Simulation summary

With r²SCAN with the RPA's correction, we obtain for awaruite (FeNi3) an average vacancy-set energy with RPA correction of 1.66 eV.